Computed values

MgNi2F6 (P-31m) was studied in r2SCAN+U, where its energy of formation equals -2.79 eV/atom.